monoclinic ordered PbHgSe0.5Te1.5 in Cm was studied in DFT (r2SCAN), where its density ρ equals 7.730 g cm⁻³, its average distance from each atom to its closest neighbor equals 2.880 Å, its lattice parameter along the a axis equals 7.848 Å, its length of lattice vector b equals 4.531 Å, its lattice parameter c equals 15.43 Å and its interaxial angle β in the conventional cell equals 90.01 deg.
Cd3Mn2SeTe4 in I-4m2 was studied in DFT (r2SCAN) (remark: not the ground state), where its E_form equals -0.6 eV per atom.
Within DFT (PBEsol), orthorhombic Ag2CuPS4 in Aem2 is found to have a conduction-band effective mass of 0.19 m0.
Within DFT (r2SCAN), triclinic Ag3Cu3P2S8 in P1 is found to have a hole Fröhlich polaron binding energy of 18 meV and a Fröhlich polaron binding energy Ep (electron) of 10 meV.
cubic S2Sn in Fd-3m was studied in MN15-L, where its hole effective mass (harmonic mean over directions) equals 0.928 m0.
Within r²SCAN+D3(BJ), ReSeTe in P-1 is found to have a conduction-band effective mass of 1.88 m0.
A Sc-site vacancy in orthorhombic SbScTe3 in Pnma was studied in hybrid DFT (HSE06), where its charge-state transition level (-1/+1) referenced to the VBM equals 0.41 eV, its charge-state transition level (-1/+1) under the CBM equals 0.74 eV, its charge-state transition level (-3/-1) referenced to the VBM equals 0.69 eV and its charge-state transition level (-3/-1) under the CBM equals 0.46 eV.
Within DFT (PBEsol), monoclinic La2O5Si in C2/c (+3% biaxial strain in the (001) plane, other dimensions held) is found to have an ε(0) of 14.